Calculated properties

We ran r2SCAN+rVV10 on Ag2SnTe3 (Cmc21) and found that its Te 5s-band center vs. VBM (occupied states) is -11.45 eV, its 5p orbital population per Te atom (occupied states) is 4.5 and its Te 5p-band center vs. VBM (occupied states) is -2.83 eV.
When CsTlGeSe2S (P-1, triclinic) is calculated with r2SCAN+rVV10, the Ge 4s-band center vs. VBM (occupied states) is -9.51 eV, the 4p orbital population per Ge atom (occupied states) is 2.2, the 4p orbital population per Se atom (occupied states) is 4.6, the Se 4p-band center vs. VBM (occupied states) is -1.48 eV, the 3p orbital population per S atom (occupied states) is 4.6 and the S 3p-band center vs. VBM (occupied states) is -2.67 eV.
When K3Ag3Ta2S8 (C2/c, monoclinic) is calculated with r2SCAN+rVV10, the S 3p-band center vs. VBM (occupied states) is -2.45 eV.
When Cs2LaGaCl6 (Fm-3m, cubic) is calculated with r2SCAN+rVV10, the Ga 4s-band center vs. VBM (occupied states) is -2.63 eV, the 4p orbital population per Ga atom (occupied states) is 0.9, the 3p orbital population per Cl atom (occupied states) is 5.5 and the Cl 3p-band center vs. VBM (occupied states) is -2.97 eV.
We ran r²SCAN on Cu2HfTeSe2 (C2/m) and found that its Te 5p-band center vs. VBM (occupied states) is -3.76 eV, its 4p orbital population per Se atom (occupied states) is 4.6 and its Se 4p-band center vs. VBM (occupied states) is -3.71 eV.
We ran r2SCAN+rVV10 on RbInSb (C2/m, monoclinic) and found that its Sb 5s-band center vs. VBM (occupied states) is -9.08 eV, its 5p orbital population per Sb atom (occupied states) is 3.9 and its Sb 5p-band center vs. VBM (occupied states) is -2.23 eV.
When Na2SnIr2S6 (C2/m, monoclinic) is calculated with r²SCAN, the S 3p-band center vs. VBM (occupied states) is -3.25 eV.
When KGd2CuS4 (Cmcm, orthorhombic) is calculated with r²SCAN, the Cu 3d-band center vs. VBM (occupied states) is -1.77 eV, the 3p orbital population per S atom (occupied states) is 4.8 and the S 3p-band center vs. VBM (occupied states) is -2.82 eV.
We ran r²SCAN on RbLiU2S5 (I4/mcm, tetragonal) and found that its S 3p-band center vs. VBM (occupied states) is -2.69 eV.
We ran r2SCAN+rVV10 on Rb3NaNp2Te6 (C2/m, monoclinic) and found that its Te 5s-band center vs. VBM (occupied states) is -9.56 eV, its 5p orbital population per Te atom (occupied states) is 4.7 and its Te 5p-band center vs. VBM (occupied states) is -1.15 eV.
We ran r2SCAN+rVV10 on Rb2NaUSe4 (P2/m, monoclinic) and found that its Se 4p-band center vs. VBM (occupied states) is -1.43 eV.
When KPbMnCl6 (C2/c, monoclinic) is calculated with r2SCAN+U+rVV10, the Mn 3d-band center vs. VBM (occupied states) is -3.78 eV, the 3p orbital population per Cl atom (occupied states) is 5.5 and the Cl 3p-band center vs. VBM (occupied states) is -1.91 eV.
We ran r2SCAN+U on KLiPu2Cl8 (P2/m, monoclinic) and found that its Cl 3p-band center vs. VBM (occupied states) is -2.52 eV.
When Ge2VI6 (C2/m, monoclinic) is calculated with r2SCAN+U+rVV10, the I 5p-band center vs. VBM (occupied states) is -2.71 eV.
We ran r2SCAN+U on RbLiUBr5 (C2/c, monoclinic) and found that its Br 4p-band center vs. VBM (occupied states) is -3.25 eV.
When Ba4SnP4 (P4_2/nmc, tetragonal) is calculated with r2SCAN+rVV10, the P 3p-band center vs. VBM (occupied states) is -1.23 eV.